Task: estimate the LAK result for TiW2Mn (P4/nmm) ((001) biaxial strain, ε = -1.2%).
Answer: optical reflectance for 589 nm light 54.46 %, index of refraction n for 589 nm light 4.076, extinction coefficient k at 589 nm 3.168, index of refraction n for 193 nm light 1.353 and extinction coefficient k at 193 nm 3.044